Calculated properties

Formula	Space group	Theory	Result
Ag<sub>2</sub>La<sub>5</sub>	C2/c, no. 15	DFT (r2SCAN)	distance to the convex hull 42 meV per atom; cohesive energy 3.74 eV/atom; DOS(E<sub>F</sub>) 0.95 per eV per atom; γ<sub>bare</sub> 15.68 mJ/(mol K²); density 6.52 g/cm³
Ge<sub>5</sub>La<sub>3</sub>	P-62c, no. 190	DFT (r2SCAN)	distance to the convex hull 0.0 meV per atom; cohesive energy 4.75 eV/atom; DOS(E<sub>F</sub>) 0.25 per eV per atom; γ<sub>bare</sub> 4.64 mJ/(mol K²); density 6.51 g/cm³
PdTl	P6<sub>3</sub>/mmc, no. 194	r2SCAN, quasi-harmonic to first order, at constant pressure, with the electrons' part, if any	r2SCAN-calculated heat capacity Cp at 300 K 50.8 J/(mol K)
AgNiTi<sub>4</sub>	P4/mmm, no. 123	DFT (r2SCAN)	distance to the convex hull 0.0 meV per atom; cohesive energy 4.54 eV/atom; DOS(E<sub>F</sub>) 0.68 per eV per atom; γ<sub>bare</sub> 9.60 mJ/(mol K²); density 6.27 g/cm³